Simulation summary

Calculations on tetragonal HfW2VC4 (P4/mmm, no. 123) with PBEsol (remark: without LO-TO splitting) yield a highest zone-center phonon of 746 cm-1.

With r2SCAN, we obtain for Sr2TbRuO6 (P21/c) an elastic constant (C46) of 5.5 GPa.

Calculations on InAlAsSb (Pmm2) (-3.6% biaxial strain in the (100) plane) with LDA yield a computed band gap of 0.32 eV.

With Boltzmann equation in r²SCAN, with Cu's mass set to 197, we obtain for delafossite LaCuO2 (R-3m, no. 166) (temperature: 300, mass of: Cu, mass: 197.0) a share of the lattice thermal conductivity that is tunnelling between modes at 300 K by the Boltzmann equation in r2SCAN, with one element's mass changed of 1.16 %, a share of the heat-carrying phonons' scattering that is by four-phonon collisions at 300 K by the Boltzmann equation in r2SCAN, with one element's mass changed of 16.7 %, a free path beyond which half of the heat is carried at 300 K by the Boltzmann equation in r2SCAN, with one element's mass changed of 67.6 nm, a lattice thermal conductivity along a at 300 K by the Boltzmann equation in r2SCAN, with one element's mass changed of 8.96 W/(m K), a lattice thermal conductivity along b at 300 K by the Boltzmann equation in r2SCAN, with one element's mass changed of 8.96 W/(m K) and a lattice thermal conductivity along c at 300 K by the Boltzmann equation in r2SCAN, with one element's mass changed of 15.17 W/(m K).

Calculations on alpha-YAl3 with r2SCAN yield a shear modulus of 44.9 GPa, a Young's modulus of 112 GPa, a Poisson ratio of 0.25, a density of 3.59 g/cm³, a hydrostatic bulk modulus of 73.4 GPa and a universal anisotropy index of 1.5. Experimentally, YAl3 (phase not stated) has a density of 3.613 g/cm³ (X-ray density).

Calculations on copper incorporated on the zinc sublattice (Cu_Zn) in tetragonal Cs3ZnH5 (I4/mcm, no. 140) with HSE06 (remark: further charges may be stable) yield a transition level above valence band (+1/-1) of 1.45 eV and a transition level below conduction band (+1/-1) of 2.26 eV.

Calculations on tetragonal CrAl4 (I4/m, no. 87) with r2SCAN yield a reflectance (450 nm) of 63 %, a reflectance (550 nm) of 62 %, a reflectance (633 nm) of 64 % and a reflectance (650 nm) of 64 %.

With r2SCAN, we obtain for orthorhombic SrYAl3O7 (Cmm2, no. 35) a bulk modulus of 119 GPa.

With r2SCAN, we obtain for tetragonal Sr2PdAg3Sn4 (P-4m2, no. 115) a states at Fermi level with spin-orbit coupling of 0.45 per eV per atom.

With r2SCAN, we obtain for tetragonal Cu4AgAu3 (I4/mmm, no. 139) a mean interband ε2 from 800 to 2500 nm of 9.0.

Calculations on cubic Ba2Rh (Fm-3m, no. 225) with optPBE-vdW yield a volume of 36.1 Å³/atom.

With r²SCAN+rVV10, we obtain for orthorhombic CH5FO4PSc (P2_12_12_1, no. 19) a rms displacement at 298 K (Sc, a) of 0.081 Å, a rms displacement at 298 K (Sc, b) of 0.090 Å, a rms displacement at 298 K (Sc, c) of 0.087 Å, a rms displacement at 298 K (H, a) of 0.236 Å, a rms displacement at 298 K (H, b) of 0.198 Å and a rms displacement at 298 K (H, c) of 0.205 Å.

Calculations on rhombohedral Na5Li3Cl8 (R-3m, no. 166) with r2SCAN yield a mean Bader charge (Na) of 0.88 e, a mean Bader charge (Li) of 0.92 e and a mean Bader charge (Cl) of -0.89 e.

With r²SCAN+D3, we obtain for spinel-type K2Hg(CN)4 a formation energy of -0.01 eV/atom. In experiments on it, the formation enthalpy is -32.2 kJ/mol, or -0.0303 eV/atom.

With PBEsol, we obtain for tetragonal Ag3AsS4 (I-42m, no. 121) a formation energy of -0.08 eV/atom.

With r2SCAN, we obtain for cubic NdRh3C (Pm-3m, no. 221) a permittivity at 633 nm (ε1) of 16 and a permittivity at 633 nm (ε2) of 20.